Simulation summary

Ho2PbTe4 (P2/m)
functional: r²SCAN
cell volume: 249.4 Å³
number of formula units Z: 1

MgGaCH (P4/mmm)
functional: GGA-PBEsol
unit cell volume (4 atoms): 42.08 Å³
volume per atom: 10.52 Å³

SnHg2Se4 (I-4)
functional: r²SCAN
unit cell volume: 406.3 Å³
number of formula units Z: 2

Mn3LiRb4F12 (Im-3m)
functional: r2SCAN+U
cell volume: 579.6 Å³
number of formula units Z: 2